First-principles data

crystal & space group & method & result \\
\hline
Cu4Si3Sr2Zn & P-4m2, No. 115 & DFT (r2SCAN) & ε2 at 0.5 eV excluding the intraband (Drude) term 61; ε2 at 0.75 eV excluding the intraband (Drude) term 31; ε2 at 1 eV excluding the intraband (Drude) term 28; ε2 at 1.25 eV excluding the intraband (Drude) term 21; ε2 at 1.5 eV excluding the intraband (Drude) term 17; ε2 at 2 eV excluding the intraband (Drude) term 11 \\
Ga8Rh3Y3 & Immm, No. 71 & DFT (r2SCAN) & ε2 at 0.5 eV excluding the intraband (Drude) term 53; ε2 at 0.75 eV excluding the intraband (Drude) term 44; ε2 at 1 eV excluding the intraband (Drude) term 35; ε2 at 1.25 eV excluding the intraband (Drude) term 25; ε2 at 1.5 eV excluding the intraband (Drude) term 22; ε2 at 2 eV excluding the intraband (Drude) term 21 \\
CuMg2Sc & Cmcm, No. 63 & DFT (r2SCAN) & ε2 at 3 eV excluding the intraband (Drude) term 5.8; ε2 at 5 eV excluding the intraband (Drude) term 5.7 \\
Al5Si & Cm, No. 8 & DFT (r2SCAN) & ε2 at 3 eV excluding the intraband (Drude) term 5.3; ε2 at 5 eV excluding the intraband (Drude) term 1.3 \\
AgAs3Ca2Pd4 & P-4m2, No. 115 & DFT (r2SCAN) & ε2 at 0.5 eV excluding the intraband (Drude) term 45; ε2 at 0.75 eV excluding the intraband (Drude) term 31; ε2 at 1 eV excluding the intraband (Drude) term 27; ε2 at 1.25 eV excluding the intraband (Drude) term 19; ε2 at 1.5 eV excluding the intraband (Drude) term 14; ε2 at 2 eV excluding the intraband (Drude) term 12 \\
CNb3Te3 & P2_1/m, No. 11 & DFT (r2SCAN) & ε2 at 0.5 eV excluding the intraband (Drude) term 45; ε2 at 0.75 eV excluding the intraband (Drude) term 42; ε2 at 1 eV excluding the intraband (Drude) term 29; ε2 at 1.25 eV excluding the intraband (Drude) term 23; ε2 at 1.5 eV excluding the intraband (Drude) term 20; ε2 at 2 eV excluding the intraband (Drude) term 16 \\
BLaNi3Pd & P6/mmm, No. 191 & DFT (r2SCAN) & ε2 at 0.5 eV excluding the intraband (Drude) term 51; ε2 at 0.75 eV excluding the intraband (Drude) term 39; ε2 at 1 eV excluding the intraband (Drude) term 39; ε2 at 1.25 eV excluding the intraband (Drude) term 36; ε2 at 1.5 eV excluding the intraband (Drude) term 22; ε2 at 2 eV excluding the intraband (Drude) term 23 \\
Au2In4Yb & P2_1/m, No. 11 & DFT (r2SCAN) & ε2 at 3 eV excluding the intraband (Drude) term 15; ε2 at 5 eV excluding the intraband (Drude) term 3.5 \\
AuBa4Pd & P4/mmm, No. 123 & DFT (r2SCAN) & ε2 at 0.5 eV excluding the intraband (Drude) term 42; ε2 at 0.75 eV excluding the intraband (Drude) term 27; ε2 at 1 eV excluding the intraband (Drude) term 33; ε2 at 1.25 eV excluding the intraband (Drude) term 23; ε2 at 1.5 eV excluding the intraband (Drude) term 12; ε2 at 2 eV excluding the intraband (Drude) term 3.9 \\
CGa2Sc6 & Fm-3m, No. 225 & DFT (r2SCAN) & ε2 at 0.5 eV excluding the intraband (Drude) term 51; ε2 at 0.75 eV excluding the intraband (Drude) term 28; ε2 at 1 eV excluding the intraband (Drude) term 12; ε2 at 1.25 eV excluding the intraband (Drude) term 19; ε2 at 1.5 eV excluding the intraband (Drude) term 23; ε2 at 2 eV excluding the intraband (Drude) term 18 \\
GaPt4Y2Zn3 & P-4m2, No. 115 & DFT (r2SCAN) & ε2 at 0.5 eV excluding the intraband (Drude) term 65; ε2 at 0.75 eV excluding the intraband (Drude) term 62; ε2 at 1 eV excluding the intraband (Drude) term 36; ε2 at 1.25 eV excluding the intraband (Drude) term 27; ε2 at 1.5 eV excluding the intraband (Drude) term 19; ε2 at 2 eV excluding the intraband (Drude) term 13 \\
TaMo10 & C2/m & DFT (r2SCAN) & ε2 at 0.5 eV excluding the intraband (Drude) term 47; ε2 at 0.75 eV excluding the intraband (Drude) term 24; ε2 at 1 eV excluding the intraband (Drude) term 25; ε2 at 1.25 eV excluding the intraband (Drude) term 26; ε2 at 1.5 eV excluding the intraband (Drude) term 31; ε2 at 2 eV excluding the intraband (Drude) term 30 \\
Au7La3Si4 & C2/m, No. 12 & DFT (r2SCAN) & ε2 at 0.5 eV excluding the intraband (Drude) term 55; ε2 at 0.75 eV excluding the intraband (Drude) term 37; ε2 at 1 eV excluding the intraband (Drude) term 29; ε2 at 1.25 eV excluding the intraband (Drude) term 26; ε2 at 1.5 eV excluding the intraband (Drude) term 27; ε2 at 2 eV excluding the intraband (Drude) term 22 \\
Cu2V3 & I4/mmm, No. 139 & DFT (r2SCAN) & ε2 at 3 eV excluding the intraband (Drude) term 22; ε2 at 5 eV excluding the intraband (Drude) term 10 \\
HfZr2Ru5Si2 & P4/mbm & DFT (r2SCAN) & ε2 at 3 eV excluding the intraband (Drude) term 21; ε2 at 5 eV excluding the intraband (Drude) term 14 \\
Hf5MgRu6 & Immm, No. 71 & DFT (r2SCAN) & ε2 at 0.5 eV excluding the intraband (Drude) term 35; ε2 at 0.75 eV excluding the intraband (Drude) term 17; ε2 at 1 eV excluding the intraband (Drude) term 10; ε2 at 1.25 eV excluding the intraband (Drude) term 12; ε2 at 1.5 eV excluding the intraband (Drude) term 18; ε2 at 2 eV excluding the intraband (Drude) term 21 \\